[GGA-PBEsol] Li4FeF7 (F-43m) (remark: other calculations of this phase find no net moment): magnetic moment = 5.00 μB/formula unit
[GGA-PBE] tetragonal NbVO4 (I-4m2) (remark: another spin order may be lower): magnetic moment = 1.87 μB/formula unit
[r²SCAN] cubic InAgNi4 (F-43m): magnetic moment = 1.64 μB/formula unit
[r2SCAN+rVV10] rhombohedral Zn6Sc2SrNa (R3m): magnetic moment = 0.00 μB/formula unit